DFT results

When tetragonal Al2 Hf1 O6 Pb1 in P4/mmm is calculated with RPBE, the unit cell volume is 106.4 Å³ and the number of atoms in the cell is 10.
We ran r2SCAN+rVV10 on tetragonal Bi1 O4 Sc1 in I4_1md and found that its unit cell volume is 308.4 Å³ and its number of formula units Z is 4.
When rhombohedral Cl6 Cu1 Na3 in R-3m is calculated with r2SCAN+rVV10, the unit cell volume (hexagonal axes, 30 atoms) is 742.2 Å³.
We ran DFT (r2SCAN) on Mn4AuSiC2 in P-6m2 and found that its unit cell volume (Z = 1) is 90.88 Å³.
When orthorhombic B2 Hf3 Ni2 Os3 in Pbam is calculated with DFT (r2SCAN), the unit cell volume (20 atoms) is 270.8 Å³ and the volume per atom is 13.54 Å³.
When HfTiTe4 in Pc is calculated with DFT (LDA), the unit cell volume is 312.4 Å³ and the number of formula units Z is 2.
We ran CHGNet 0.3.0+D3(BJ) (machine-learned potential) on InGaP2 in R3m and found that its unit cell volume (hexagonal axes) is 537.0 Å³ and its number of atoms in the cell is 24.
When MgHgZn2S4 in I-4 is calculated with hybrid DFT (HSE06), the unit cell volume is 351.5 Å³ and the number of atoms in the cell is 16.
When cubic Ga1 Ni1 Pd1 Sc1 in F-43m is calculated with MACE-MPA-0 (machine-learned potential), the unit cell volume is 242.5 Å³, the number of formula units Z is 4 and the volume per atom is 15.15 Å³.
When monoclinic O5 Sb1 Ta1 in C2 is calculated with hybrid DFT (HSE06), the unit cell volume (Z = 4) is 329.0 Å³.
We ran r2SCAN+rVV10 on NbMoSe4 in P-6m2 and found that its unit cell volume (6 atoms) is 128.7 Å³.
We ran r2SCAN+rVV10+SOC on orthorhombic C1 Si1 Ta3 in Cmcm and found that its unit cell volume is 281.1 Å³ and its number of formula units Z is 4.
When tetragonal Cu1 Ge4 Se3 Te2 in I4mm is calculated with PET-OMat-S (machine-learned potential), the unit cell volume (20 atoms) is 476.0 Å³.
We ran LC-ωPBE on Pb4SnSe3Te2 in R3m and found that its unit cell volume (hexagonal axes) is 911.0 Å³ and its number of atoms in the cell is 30.
When hexagonal Pt3 Sc7 in P6_3mc is calculated with DFT (r2SCAN), the unit cell volume (20 atoms) is 432.4 Å³.
When tetragonal ordered InTe0.5S0.5 in P4/mmm is calculated with PET-OMAD-S (machine-learned potential), the unit cell volume is 102.7 Å³ and the number of atoms in the cell is 4.